r²SCAN run on NaGeB3 (Pa-3, No. 205) finished: volume = 12.2 Å³/atom
r²SCAN+SOC run on Pd7Tl (I4/mmm, No. 139) finished: volume = 15.7 Å³/atom